Calculated properties

formula  space group  system  theory  result
NbPd6Al  P4/mmm  (113) surface  DFT-r2SCAN  surface energy 1.81 J/m²
4H-carborundum  P6$_{3}$mc  iron at the carbon position, 2a site at (0, 0, 0.19)  r²SCAN with HSE06 band edges  transition level above valence band (+3/+2) 0.28 eV; transition level below conduction band (+3/+2) 2.86 eV; transition level above valence band (+2/+1) 1.06 eV; transition level below conduction band (+2/+1) 2.08 eV; transition level above valence band (+1/0) 1.74 eV; transition level below conduction band (+1/0) 1.40 eV
tetragonal Y$_{2}$MgSn  P4/mmm  -  DFT-r2SCAN  wavelength (dip in reflectance) 500 nm; reflectance (dip in reflectance) 45 %
Pt4Zn6LiAu  I4/mmm  -  MACE-MPA-0 (machine-learned potential)  formation energy -0.49 eV per atom